First-principles data

optB86b-vdW predicts that tetragonal BaAgAu₂Zn in I4̄m2 has a volume of the unit cell (Z = 2) of 234.6 Å³.